DFT results

K₃GaTe₃ [P2₁/c]
functional: HSE06
calculated least direct gap: 2.35 eV
calculated band gap with spin-orbit coupling: 2.15 eV
calculated least direct gap with spin-orbit coupling: 2.15 eV